SevenNet-l3i5 (machine-learned potential) predicts that iron diboride in Pmmn, No. 59 (remark: doubtful: it relaxed to a cell whose proportions differ from the given one's by over 8%) has a cell volume (Z = 2) of 44.80 Å³.
r2SCAN+rVV10 gives Cs2U2ZrSe6 in C2/m, No. 12 a cell volume of 749.3 Å³ and a number of formula units Z of 2.
DFT-PBE gives Rb4TiPtBr12 in P-3m1, No. 164 a cell volume (Z = 1) of 661.2 Å³.
HSE06+D3 gives NaOH·H2O in P2_1, No. 4 a cell volume of 99.48 Å³ and a number of atoms in the cell of 12.